Q: What does HSE06 + spin-orbit coupling give for electrons in monoclinic CsTa(PO4)2 (#12)?
A: The thermoelectric power at 300 K and a carrier density of 1e+18 cm⁻³ is -577 μV/K, the thermoelectric power at 300 K and a carrier density of 1e+19 cm⁻³ is -380 μV/K, the thermoelectric power at 300 K and a carrier density of 1e+20 cm⁻³ is -188 μV/K and the thermoelectric power at 300 K and a carrier density of 1e+21 cm⁻³ is -68 μV/K.

Task: estimate the r2SCAN+U result for Ba3NiRu2O9 (P63/mmc) (at 600 K).
Answer: cutoff frequency for 50% of the phonon heat transport in 100 nm grains 65 cm^-1 and cutoff frequency for 90% of the phonon heat transport in 100 nm grains 227 cm^-1

Task: estimate the r²SCAN result for the a-Ca0.5Sn0.5O1.09N0.27/GaN interface (remark: a learned potential made the glass).
Answer: gate dielectric density 4.593 g/cm3

Q: What does r²SCAN give for Ba3Mg3Ag2 (Pnma)?
A: The mean Bader atomic volume of barium is 34.6 Å^3, the mean Bader atomic volume of magnesium is 24.8 Å^3 and the mean Bader atomic volume of silver is 47.3 Å^3.

Q: What does r²SCAN give for rhombohedral Sc4PdAu2Zn (#166)?
A: The average Bader charge of Sc is 1.60 e, the average Bader charge of Pd is -1.61 e, the average Bader charge of Au is -1.96 e and the average Bader charge of Zn is -0.87 e.

Task: estimate the the study of doping limits (r2SCAN, against HSE06's band edges) result for triclinic Zr7GeO16 (#1).
Answer: n-type pinning energy below the CBM 1.11 eV and p-type doping limit above the VBM 1.37 eV

Q: What does r2SCAN + spin-orbit coupling give for rhombohedral tricalcium silicate (#160)?
A: The valence-band spin splitting Δ_v is 0.00 meV and the spin splitting of the conduction band is 0.00 meV.

Task: estimate the HSE06 + spin-orbit coupling result for holes in orthorhombic silver sulfide (Ag2S) (#63).
Answer: thermoelectric power at 600 K and a carrier density of 1e+18 cm⁻³ 719 μV/K, thermoelectric power at 600 K and a carrier density of 1e+19 cm⁻³ 521 μV/K, thermoelectric power at 600 K and a carrier density of 1e+20 cm⁻³ 324 μV/K and thermoelectric power at 600 K and a carrier density of 1e+21 cm⁻³ 145 μV/K